r2SCAN meta-GGA predicts that BiHf2TaO8 [P2] has a total spin moment of 0.00 μB per formula unit.
r²SCAN+U gives Y7Cu16WO32 [P1] (remark: the magnetic order is undecided) a total spin moment of 7.00 μB per formula unit.
DFT (PBEsol) gives FeCoB2 [Pmc21] (remark: other calculations of this phase find no net moment) a total spin moment of 1.02 μB per formula unit.
r2SCAN meta-GGA gives Ir2GaGe3 [P-4m2] a total spin moment of 0.00 μB per formula unit.
AM05 predicts that CrTiTaC3 [Imm2] (remark: another spin order may be lower) has a total spin moment of 1.63 μB per formula unit.
r2SCAN meta-GGA predicts that Ni15InAl4 [P4/mmm] has a total spin moment of 4.45 μB per formula unit.
HSE06 hybrid DFT gives UAuP2 [I4/mmm] (remark: doubtful; another spin order may be lower) a total spin moment of 1.96 μB per formula unit.
DFT (PBEsol) gives Pt2NiZn [I4/mmm] a total spin moment of 0.97 μB per formula unit.
HSEsol gives MgHg2CoO4 [Cm] a total spin moment of 0.00 μB per formula unit.
r²SCAN+rVV10 gives In3SbTe2 [Immm] a total spin moment of 0.00 μB per formula unit.
DFT (PBEsol) gives Mn3Cu3HgAl5 [P4mm] (remark: another spin order may be lower) a total spin moment of 6.59 μB per formula unit.
r2SCAN meta-GGA gives BaLa2Mn6Si6 [I4/mmm] a total spin moment of 0.00 μB per formula unit.
r2SCAN meta-GGA predicts that Th2Ir3Al [R-3m] has a total spin moment of 0.00 μB per formula unit.
DFT (PBEsol) predicts that CsRb2Cr3Se6 [Cm] (remark: another spin order may be lower) has a total spin moment of 9.0 μB per formula unit.
r²SCAN+rVV10 predicts that AgAu(SeO4)2 [P1] has a total spin moment of 0.00 μB per formula unit.
HSE06 hybrid DFT gives hexagonal Pd2Ge [P-62m] a total spin moment of 0.25 μB per formula unit.
r2SCAN meta-GGA gives YSn2TaO6 [Fm-3m] a total spin moment of 0.00 μB per formula unit.
r2SCAN meta-GGA predicts that GdCoSnH2 [P6_3/mmc] has a total spin moment of 7.72 μB per formula unit.
optB88-vdW predicts that Na2CoS2 [Ibam] (remark: other calculations of this phase find no net moment) has a total spin moment of 2.90 μB per formula unit.
r2SCAN meta-GGA gives Zr4C3 [I4_132] a total spin moment of 0.00 μB per formula unit.
r2SCAN meta-GGA predicts that IrB3S3 [R3m] has a total spin moment of 0.00 μB per formula unit.
r²SCAN+D3 predicts that PtTeSe [P3m1] has a total spin moment of 0.00 μB per formula unit.
optPBE-vdW predicts that Sc7Fe2Te2 [Imm2] has a total spin moment of 0.84 μB per formula unit.
SCAN gives BaIr3Al4 [P4/mmm] a total spin moment of 0.00 μB per formula unit.
HSE06 hybrid DFT predicts that CdNi2 [Pnma] (remark: doubtful: the cell isn't fully relaxed; another spin order may be lower) has a total spin moment of 1.61 μB per formula unit.
r²SCAN+rVV10 gives Ag2CdZn3Ga2S8 [P-4] a total spin moment of 0.00 μB per formula unit.
DFT (PBEsol) gives CsAlTiO4 [C2/m] a total spin moment of 0.00 μB per formula unit.
r2SCAN meta-GGA predicts that BaPd2Cu3 [P6/mmm] has a total spin moment of 0.00 μB per formula unit.
r2SCAN meta-GGA gives MgZn2-type ScFe2 a total spin moment of 3.43 μB per formula unit.
r²SCAN+U predicts that MnO [P6_3/mmc] has a total spin moment of 0.00 μB per formula unit.
HSE06 hybrid DFT gives Ca2SiO4 [Fd-3m] a total spin moment of 0.00 μB per formula unit.
DFT (PBE) gives LiHF2 [R-3m] a total spin moment of 0.00 μB per formula unit.